{"compound": "Sr2Co(BO3)2", "space_group": "C2/m", "method": "r²SCAN+U", "ΔEf [eV atom⁻¹]": -2.78}
{"compound": "Ni3OF5", "space_group": "No. 6", "method": "r²SCAN+U", "formation energy relative to the convex hull [meV per atom]": 70, "theoretical density [g/cm^3]": 4.81}
{"compound": "C17H11NO", "space_group": "Pc", "method": "r²SCAN+rVV10", "occupation n_2p per C atom": 2.7, "centre of gravity of the occupied C 2p states with respect to the top of the valence band [eV]": -5.31, "occupation n_1s per H atom": 0.7, "centre of gravity of the occupied H 1s states with respect to the top of the valence band [eV]": -6.45, "occupation n_2p per O atom": 4.2, "centre of gravity of the occupied O 2p states with respect to the top of the valence band [eV]": -6.18}
{"compound": "Li2CuH3", "space_group": "No. 15", "method": "DFT-r2SCAN", "electron effective mass [mₑ]": 0.31}
{"compound": "Sc2IrPt", "space_group": "No. 225", "method": "DFT-r2SCAN", "average QTAIM charge of Sc [e]": 1.66, "average QTAIM charge of Ir [e]": -1.72, "average QTAIM charge of Pt [e]": -1.60}
{"compound": "η-carbide Nb3Cr3C(110) slab", "system": "terminated by 2 Nb over CrC", "method": "DFT-r2SCAN", "vacuum work function [eV]": 3.81}
{"compound": "ordered Li3As0.5P0.5", "space_group": "No. 187", "method": "r²SCAN+SOC", "volume [Å³/atom]": 15.3}
{"compound": "P-3m1 PtSe2(0001) on P42/mnm RuO2(110)", "method": "r²SCAN+rVV10", "work of separation [J m⁻²]": 0.47, "shortest film–substrate distance [Å]": 1.81, "work function of PtSe2 minus that of RuO2 [eV]": -0.50}